First-principles data

Crystal  Space group  Method  Result
CePdZn  P-62m, #189  r2SCAN  mean Bader atomic volume of cerium 21.3 Å³; mean Bader atomic volume of palladium 23.6 Å³; mean Bader atomic volume of zinc 18.0 Å³
CaFeRhC2  I-4m2, #119  r2SCAN  mean Bader atomic volume of calcium 13.4 Å³; mean Bader atomic volume of iron 10.3 Å³; mean Bader atomic volume of rhodium 14.7 Å³; mean Bader atomic volume of carbon 13.3 Å³
Rh2PdSn4  R-3m, #166  r2SCAN  mean Bader atomic volume of rhodium 20.2 Å³; mean Bader atomic volume of palladium 20.1 Å³; mean Bader atomic volume of tin 20.5 Å³
YCoGe3  I4mm, #107  r2SCAN  mean Bader atomic volume of yttrium 15.7 Å³; mean Bader atomic volume of cobalt 14.4 Å³; mean Bader atomic volume of germanium 19.1 Å³
CsScIn2I6  R3, #146  r2SCAN+rVV10  mean Bader atomic volume of cesium 42.1 Å³; mean Bader atomic volume of scandium 11.7 Å³; mean Bader atomic volume of indium 31.4 Å³; mean Bader atomic volume of iodine 53.1 Å³
CuAsSe  P-3m1, #164  r2SCAN  mean Bader atomic volume of copper 14.8 Å³; mean Bader atomic volume of arsenic 24.2 Å³; mean Bader atomic volume of selenium 25.4 Å³
Ba6PtAgAu  P-31c, #163  r2SCAN  mean Bader atomic volume of barium 45.3 Å³; mean Bader atomic volume of platinum 48.4 Å³; mean Bader atomic volume of silver 59.3 Å³; mean Bader atomic volume of gold 51.6 Å³
ErRh2B2C  I4/mmm, #139  r2SCAN  mean Bader atomic volume of erbium 14.4 Å³; mean Bader atomic volume of rhodium 16.2 Å³; mean Bader atomic volume of boron 5.3 Å³; mean Bader atomic volume of carbon 15.1 Å³
Ca2Au3Ge  Pmm2, #25  r2SCAN  mean Bader atomic volume of calcium 13.5 Å³; mean Bader atomic volume of gold 27.5 Å³; mean Bader atomic volume of germanium 22.9 Å³
Y5Sb4Se  Immm  r2SCAN+rVV10  mean Bader atomic volume of yttrium 16.7 Å³; mean Bader atomic volume of antimony 41.5 Å³; mean Bader atomic volume of selenium 34.7 Å³
Ca4LaMg5  P4/mmm, #123  r2SCAN  mean Bader atomic volume of calcium 18.4 Å³; mean Bader atomic volume of lanthanum 33.6 Å³; mean Bader atomic volume of magnesium 41.6 Å³
MnOAt2  C2/m, #12  r2SCAN+U+rVV10  mean Bader atomic volume of manganese 12.0 Å³; mean Bader atomic volume of oxygen 16.4 Å³; mean Bader atomic volume of astatine 45.7 Å³